Simulation summary

- BaZn4 in I4/mmm, #139: r2SCAN ε_1 at 633 nm -8.8, imaginary relative permittivity (2nk) at 633 nm 19
- F8HfLi2Na in I-4, #82: r2SCAN net magnetic moment μ 0.1 Bohr magnetons per atom